Calculated properties

We ran HSE06 on cubic calcium cobalt phosphide (Ca3Co4P4) (I-43m, No. 217) and found that its computed E_gap is 0.00 eV.
When monoclinic Ge4 S2 Se1 Sn4 Te5 (P2/m, No. 10) (+1.5% biaxial strain in the (001) plane) is calculated with PBEsol, the computed E_gap is 0.00 eV.
We ran HSE06 on tetragonal nickel cobalt silicide (Ni6CoSi7) (P4/mmm, No. 123) and found that its computed E_gap is 0.00 eV.
We ran HSE06 on monoclinic titanium molybdenum selenide (TiMoSe4) (P2/m, No. 10) and found that its computed E_gap is 0.00 eV.